When PdRe2O8 in Aea2 is calculated with vdW-DF3-opt2, the net spin moment is 0.00 μ_B/atom.

When Ba2FeLi in R3m, rhombohedral is calculated with SCAN+rVV10 (remark: doubtful: it includes the strain energy of another functional's geometry), the E_form is 0.43 eV/atom.